DFT results

Task: estimate the r²SCAN result for Ba2IrO6Ru (space group R-3m, No. 166) (remark: has imaginary modes; may be too low, without LO-TO splitting).
Answer: highest phonon frequency ω_max 705 cm⁻¹

Q: What does r2SCAN+rVV10 give for In2S3 (indium sulfide) (space group P6_1, No. 169)?
A: The highest phonon frequency ω_max is 361 cm⁻¹, the ω_LO,max at Γ is 361 cm⁻¹, the mean phonon frequency is 194 cm⁻¹, the Debye temp. (from avg. phonon frequency) is 373 K and the zero-point vibrational energy is 36.2 meV atom⁻¹.

Q: What does r²SCAN give for TlSe-type InKS2?
A: The highest phonon frequency ω_max is 341 cm⁻¹, the mean phonon frequency is 169 cm⁻¹, the Debye temp. (from avg. phonon frequency) is 324 K, the widest gap in the phonon density of states is 55 cm⁻¹, the zero-point vibrational energy is 31.4 meV atom⁻¹ and the specific isochoric heat capacity c_v at T = 298 K is 0.427 J/g·K.

Q: What does r2SCAN+U give for Ba2NbVO6 (space group I4/mmm)?
A: The highest phonon frequency ω_max is 759 cm⁻¹, the mean phonon frequency is 313 cm⁻¹, the Debye temp. (from avg. phonon frequency) is 601 K, the widest gap in the phonon density of states is 86 cm⁻¹, the zero-point vibrational energy is 58.3 meV atom⁻¹ and the specific isochoric heat capacity c_v at T = 298 K is 0.392 J/g·K.

Q: What does r²SCAN give for Be4SeTe3 (space group P-4m2, No. 115)?
A: The highest phonon frequency ω_max is 566 cm⁻¹, the mean phonon frequency is 288 cm⁻¹, the Debye temp. (from avg. phonon frequency) is 552 K, the widest gap in the phonon density of states is 181 cm⁻¹, the zero-point vibrational energy is 53.5 meV atom⁻¹ and the specific isochoric heat capacity c_v at T = 298 K is 0.330 J/g·K.

Task: estimate the r2SCAN+rVV10 result for BaCu2S3SeSn (space group P1, No. 1).
Answer: highest phonon frequency ω_max 375 cm⁻¹, ω_LO,max at Γ 375 cm⁻¹, mean phonon frequency 165 cm⁻¹, Debye temp. (from avg. phonon frequency) 317 K, widest gap in the phonon density of states 38 cm⁻¹ and zero-point vibrational energy 30.7 meV atom⁻¹

Task: estimate the r²SCAN result for aluminogermanate sodalite Al3BrGe3Na4O12.
Answer: highest phonon frequency ω_max 955 cm⁻¹, mean phonon frequency 391 cm⁻¹, Debye temp. (from avg. phonon frequency) 751 K, widest gap in the phonon density of states 154 cm⁻¹, zero-point vibrational energy 72.8 meV atom⁻¹ and specific isochoric heat capacity c_v at T = 298 K 0.633 J/g·K

Task: estimate the r²SCAN result for Fe15Mn (space group Pm-3m, No. 221).
Answer: highest phonon frequency ω_max 307 cm⁻¹, mean phonon frequency 219 cm⁻¹, Debye temp. (from avg. phonon frequency) 420 K, widest gap in the phonon density of states 0 cm⁻¹, zero-point vibrational energy 40.7 meV atom⁻¹ and specific isochoric heat capacity c_v at T = 298 K 0.406 J/g·K

Q: What does r²SCAN give for Zr5CSb3 (space group P63/mcm)?
A: The highest phonon frequency ω_max is 608 cm⁻¹, the mean phonon frequency is 186 cm⁻¹, the Debye temp. (from avg. phonon frequency) is 356 K, the widest gap in the phonon density of states is 124 cm⁻¹, the zero-point vibrational energy is 34.5 meV atom⁻¹ and the specific isochoric heat capacity c_v at T = 298 K is 0.248 J/g·K.

Q: What does r²SCAN give for Ga3PSe3 (space group Pmn2_1, No. 31)?
A: The highest phonon frequency ω_max is 390 cm⁻¹, the ω_LO,max at Γ is 390 cm⁻¹, the mean phonon frequency is 185 cm⁻¹, the Debye temp. (from avg. phonon frequency) is 355 K, the widest gap in the phonon density of states is 40 cm⁻¹ and the zero-point vibrational energy is 34.4 meV atom⁻¹.

Task: estimate the r²SCAN result for Co3Fe5 (space group Im-3m, No. 229).
Answer: highest phonon frequency ω_max 325 cm⁻¹, mean phonon frequency 237 cm⁻¹, Debye temp. (from avg. phonon frequency) 454 K, widest gap in the phonon density of states 0 cm⁻¹, zero-point vibrational energy 44.0 meV atom⁻¹ and specific isochoric heat capacity c_v at T = 298 K 0.391 J/g·K

Q: What does r²SCAN give for Ba2N3Nb (space group C2/c, No. 15)?
A: The highest phonon frequency ω_max is 900 cm⁻¹, the ω_LO,max at Γ is 900 cm⁻¹, the mean phonon frequency is 281 cm⁻¹, the Debye temp. (from avg. phonon frequency) is 539 K, the widest gap in the phonon density of states is 157 cm⁻¹ and the zero-point vibrational energy is 52.3 meV atom⁻¹.

As measured, WB (I41/amd) has a Debye temperature of 391 K (calorimetric, low-temperature specific heat).
Q: What does r²SCAN give for alpha-tungsten monoboride?
A: The highest phonon frequency ω_max is 688 cm⁻¹, the mean phonon frequency is 369 cm⁻¹, the Debye temp. (from avg. phonon frequency) is 708 K, the widest gap in the phonon density of states is 254 cm⁻¹, the zero-point vibrational energy is 68.6 meV atom⁻¹ and the specific isochoric heat capacity c_v at T = 298 K is 0.191 J/g·K.

Task: estimate the r²SCAN result for In3O4P (space group P6_3, No. 173).
Answer: highest phonon frequency ω_max 1015 cm⁻¹, ω_LO,max at Γ 1011 cm⁻¹, mean phonon frequency 328 cm⁻¹, Debye temp. (from avg. phonon frequency) 629 K, widest gap in the phonon density of states 335 cm⁻¹ and zero-point vibrational energy 61.0 meV atom⁻¹

Q: What does r²SCAN give for AgF6Pd (space group P-1, No. 2)?
A: The highest phonon frequency ω_max is 625 cm⁻¹, the mean phonon frequency is 283 cm⁻¹, the Debye temp. (from avg. phonon frequency) is 542 K, the widest gap in the phonon density of states is 121 cm⁻¹, the zero-point vibrational energy is 52.6 meV atom⁻¹ and the specific isochoric heat capacity c_v at T = 298 K is 0.505 J/g·K.

Q: What does r²SCAN give for AlCs2O10P3 (space group P2_1/c, No. 14)?
A: The highest phonon frequency ω_max is 1296 cm⁻¹, the ω_LO,max at Γ is 1296 cm⁻¹, the mean phonon frequency is 484 cm⁻¹, the Debye temp. (from avg. phonon frequency) is 928 K, the widest gap in the phonon density of states is 119 cm⁻¹ and the zero-point vibrational energy is 90.0 meV atom⁻¹.

Q: What does r²SCAN give for AuSn (space group P2_1/m, No. 11)?
A: The highest phonon frequency ω_max is 138 cm⁻¹, the mean phonon frequency is 80 cm⁻¹, the Debye temp. (from avg. phonon frequency) is 154 K, the widest gap in the phonon density of states is 0 cm⁻¹, the zero-point vibrational energy is 14.9 meV atom⁻¹ and the specific isochoric heat capacity c_v at T = 298 K is 0.156 J/g·K.

Task: estimate the r²SCAN result for Ba4PdTi2O10 (space group Cmce).
Answer: highest phonon frequency ω_max 807 cm⁻¹, ω_LO,max at Γ 807 cm⁻¹, mean phonon frequency 304 cm⁻¹, Debye temp. (from avg. phonon frequency) 583 K, widest gap in the phonon density of states 35 cm⁻¹ and zero-point vibrational energy 56.5 meV atom⁻¹

Q: What does r²SCAN give for Al9Sr5 (space group R-3m, No. 166)?
A: The highest phonon frequency ω_max is 329 cm⁻¹, the mean phonon frequency is 170 cm⁻¹, the Debye temp. (from avg. phonon frequency) is 327 K, the widest gap in the phonon density of states is 37 cm⁻¹, the zero-point vibrational energy is 31.7 meV atom⁻¹ and the specific isochoric heat capacity c_v at T = 298 K is 0.481 J/g·K.

Q: What does r²SCAN give for Na4P2S6 (sodium hexathiohypodiphosphate) (space group C2/m, No. 12)?
A: The highest phonon frequency ω_max is 612 cm⁻¹, the ω_LO,max at Γ is 611 cm⁻¹, the mean phonon frequency is 232 cm⁻¹, the Debye temp. (from avg. phonon frequency) is 446 K, the widest gap in the phonon density of states is 87 cm⁻¹ and the zero-point vibrational energy is 43.2 meV atom⁻¹.